Calculations on Li2Sr2Ge5O13 [P-1] with DD-r²SCANH with spin-orbit coupling yield an excess of the least direct gap over the band gap by DD-r2SCANH of 0.00 eV.